DFT results

Formula  Space group  System  Method  Remark  Result  measured
BAl3P2Sb2  Cm  -  r²SCAN  -  density of states within about 0.2 eV of the Fermi level 0.050 states/eV per atom  -
Nb2Os  P-3m1  -  r2SCAN-L  -  density of states within about 0.2 eV of the Fermi level 0.425 states/eV per atom  -
LuPtSn  P-62m  (10-10) surface plane, d_slab = 6.4 Å  r2SCAN+SOC  -  density of states within about 0.2 eV of the Fermi level 0.575 states/eV per atom  -
NbSnS2Se2  P-3m1  -  r²SCAN  -  density of states within about 0.2 eV of the Fermi level 0.358 states/eV per atom  -
La3Pb4  Immm  -  r2SCAN+rVV10+SOC  -  density of states within about 0.2 eV of the Fermi level 0.653 states/eV per atom  -
HfNi4S4  I-42m  -  BLYP  -  density of states within about 0.2 eV of the Fermi level 0.868 states/eV per atom  -
CaYCu2Ge2  P-3m1  (11-20) surface, 8.4 Å film  r²SCAN  -  density of states within about 0.2 eV of the Fermi level 0.495 states/eV per atom  -
MnAl  Pm-3m  (111) plane strained biaxially by +1%  HSE06  -  density of states within about 0.2 eV of the Fermi level 0.316 states/eV per atom; spin polarisation near the Fermi level -57.24 %; largest spin moment on one atom 3.924 μB; energy relative to the unstrained cell 2.524 meV/atom; mean in-plane stress, positive in tension 2.695 GPa  unstrained MnAl (τ, P4/mmm): ordered moment 1.94 μB (for Mn)
Nb3Ru  P4/mmm  -  OFR2  -  density of states within about 0.2 eV of the Fermi level 0.661 states/eV per atom; mean Fermi velocity 4.548 10⁵ m/s  -
Hf3ZrC2  Pm  +1% uniaxial strain along [010]  WC  -  density of states within about 0.2 eV of the Fermi level 0.554 states/eV per atom  -
ZrZnAl2  P4/mmm  pressure: 1.5 GPa  MS2  -  density of states within about 0.2 eV of the Fermi level 0.240 states/eV per atom; mean Fermi velocity 8.495 10⁵ m/s  -
Y2LiSi2  P4/mbm  -  LDA  -  density of states within about 0.2 eV of the Fermi level 0.548 states/eV per atom  -
GaCu2Ag  P4/mmm  on the lattice of AuCu2Ag  PBEsol  -  density of states within about 0.2 eV of the Fermi level 0.304 states/eV per atom; mean Fermi velocity 10.34 10⁵ m/s; shear modulus (Hill average) 27.86 GPa; Young's modulus (Hill average) 76.92 GPa; elastic constant C11 145.8 GPa; elastic constant C12 69.32 GPa  -
MgRuGa  Amm2  (100) surface plane, d_slab = 14.7 Å  HSE06  -  density of states within about 0.2 eV of the Fermi level 0.283 states/eV per atom  -
Rh4Cu2In2BC  I4/mmm  -  r²SCAN  -  density of states within about 0.2 eV of the Fermi level 0.305 states/eV per atom  -
BaAgZn2Ga  Imm2  pressure: 2 GPa  HSE06  -  density of states within about 0.2 eV of the Fermi level 0.352 states/eV per atom  -
VCo  Pm-3m  -  MS1  -  density of states within about 0.2 eV of the Fermi level 0.494 states/eV per atom; mean Fermi velocity 3.185 10⁵ m/s; spin polarisation near the Fermi level 58.68 %; largest spin moment on one atom 1.481 μB  -
TiPt2S3Se3  P3m1  -  r2SCAN+D3(BJ)  -  density of states within about 0.2 eV of the Fermi level 0.098 states/eV per atom  -
HfZr3C2As2  P3m1  -  r2SCAN+rVV10  -  density of states within about 0.2 eV of the Fermi level 0.467 states/eV per atom  -
WPt3Ni  -  (010)-oriented slab, thickness ≈ 14 Å, indices referred to the ordered cell, Pd substituted for the outermost Pt  HSE06  -  density of states within about 0.2 eV of the Fermi level 0.545 states/eV per atom  -
Zr2RuGe2  P4/mbm  -0.5% [110] uniaxial strain  PBEsol  -  density of states within about 0.2 eV of the Fermi level 0.336 states/eV per atom; energy relative to the unstrained cell 0.352 meV/atom; uniaxial stress, positive in tension -1.356 GPa  -
VPdN2  I-42d  -  PBEsol  -  density of states within about 0.2 eV of the Fermi level 0.690 states/eV per atom  -
BaCuInSi2  I-4m2  on the lattice of BaCuAlSi2  LDA (VWN)  -  density of states within about 0.2 eV of the Fermi level 0.212 states/eV per atom  -
Sc2ZnSb4  P-4m2  ε_biax = +1.6% in the (001) plane, all other strains zero  vdW-DF2  doubtful: the k-mesh, or the interpolation on it, may be too coarse  density of states within about 0.2 eV of the Fermi level 0.435 states/eV per atom  -